monoclinic NaLiBiSbSe4 (P2/m) by r²SCAN+rVV10 → cell volume (8 atoms) 198.1 Å³, volume per atom 24.76 Å³
rhombohedral ordered Sn0.5Ge0.5Te (R-3m) by PET-MAD-S 1.6 (machine-learned potential) → cell volume (hexagonal axes, 12 atoms) 353.9 Å³
trigonal Mn2Rh3Ge (P-3m1) by PBEsol → cell volume 80.70 Å³, number of formula units Z 1
trigonal As2Te3 (arsenic telluride) (P-3m1) by rev-vdW-DF2 → cell volume (5 atoms) 144.0 Å³, volume per atom 28.81 Å³
triclinic TlTa4Sb11O32 (P1) by r2SCAN → cell volume 642.7 Å³, number of atoms in the cell 48
rhombohedral NaAg2ScCl6 (R-3) by HSE06 → cell volume (hexagonal axes, Z = 3) 738.6 Å³, volume per atom 24.62 Å³
Zr2InC (Cm) by PBEsol → cell volume (Z = 2) 143.2 Å³
tetragonal ordered Ca0.5Sr0.5O2 (I422) by r2SCAN → cell volume (12 atoms) 151.1 Å³
VIr (Pmma) by PET-OMAD-S (machine-learned potential) → cell volume 53.69 Å³, number of formula units Z 2
La12Ga5Sn (Immm) by r2SCAN → cell volume 1162 Å³, number of atoms in the cell 36
ZrHf2S2Se4 (C2) by rVV10 → cell volume 449.8 Å³, number of atoms in the cell 18
Sr3N2 (C2/m) by r2SCAN → cell volume (Z = 6) 638.1 Å³
rhombohedral Zr3B4S (R-3m) by r2SCAN → cell volume (hexagonal axes, 24 atoms) 289.9 Å³
NiAs-type platinum monobismuthide by LDA → cell volume (Z = 2) 89.01 Å³
1T-hafnium disulfide (P-3m1) by PET-OMAD-S+D3(BJ) (machine-learned potential) → cell volume (Z = 1) 60.76 Å³, volume per atom 20.25 Å³
tetragonal NdB4C2 (P4/mmm) by LDA → cell volume (7 atoms) 62.03 Å³